Simulation summary

DFT (PBE) gives Lu₄Ir₇Ge₆ (space group #229) a mass density of 14.25 g/cm3, an energy relative to competing phases of -123 meV per atom, a cohesive energy (E_coh) of 6.16 eV/atom and a DOS at the Fermi level of 0.33 per eV per atom.
r2SCAN+rVV10 gives LiHg₂AlCl₆ (space group #1) a mass density of 4.23 g/cm3 and a cohesive energy (E_coh) of 2.93 eV/atom.
r2SCAN+rVV10 predicts that rubidium niobate (space group #160) has a mass density of 5.57 g/cm3 and a cohesive energy (E_coh) of 5.99 eV/atom.
DFT (r2SCAN) gives Ag₂LaLuS₄ (space group #4) a mass density of 5.66 g/cm3 and a cohesive energy (E_coh) of 4.76 eV/atom.
r2SCAN+rVV10 predicts that ZrTiNbCu (space group #129) has a mass density of 7.08 g/cm3, an energy relative to competing phases of 32 meV per atom, a cohesive energy (E_coh) of 5.51 eV/atom and a DOS at the Fermi level of 0.88 per eV per atom.
r2SCAN+U gives CrWO₄ (space group #65) a mass density of 7.76 g/cm3 and an energy relative to competing phases of -28 meV per atom.
DFT (r2SCAN) gives GdPtGe₂ (space group #71) a mass density of 10.57 g/cm3, a cohesive energy (E_coh) of 5.29 eV/atom and a DOS at the Fermi level of 0.27 per eV per atom.
DFT (PBE) gives MgNbSn (space group #129) a mass density of 6.09 g/cm3, an energy relative to competing phases of 17 meV per atom, a cohesive energy (E_coh) of 4.05 eV/atom and a DOS at the Fermi level of 0.41 per eV per atom.
DFT (r2SCAN) predicts that KScIr₄P₄ (space group #123) has a mass density of 9.26 g/cm3, a cohesive energy (E_coh) of 5.45 eV/atom and a DOS at the Fermi level of 0.26 per eV per atom.
r2SCAN+U gives Ni5TiO2F10 (space group P-421m) a mass density of 4.71 g/cm3 and an energy relative to competing phases of 64 meV per atom.
In experiments on HfCl4 (P2/c), the density is 3.9 g/cm³ and the cohesive energy is 4.33 eV per atom (heats of formation). r2SCAN+rVV10 gives hafnium tetrachloride (space group #13) a mass density of 3.96 g/cm3, an energy relative to competing phases of -508 meV per atom and a cohesive energy (E_coh) of 4.56 eV/atom.
r2SCAN+rVV10 gives CsPaSe₃ (space group #63) a mass density of 5.99 g/cm3, an energy relative to competing phases of 20 meV per atom and a cohesive energy (E_coh) of 4.77 eV/atom.